Calculated properties

CoIr4 (space group P63/mmc) by DFT-r2SCAN -> cell volume V (10 atoms) 136.6 Å³
ilmenite-type LiNbO₃ (space group R-3, rhombohedral) by DFT-PBEsol -> unit-cell volume (hexagonal axes, 30 atoms) 330.4 Å³
Cd₃HgSSeTe₂ (space group Cm, monoclinic) by PET-OMat-S+D3(BJ) (machine-learned potential) -> cell volume 491.6 Å³, number of formula units Z 2
AgAl (space group Pmmn, orthorhombic) by DFT-r2SCAN -> cell volume V 65.41 Å³, number of formula units Z 2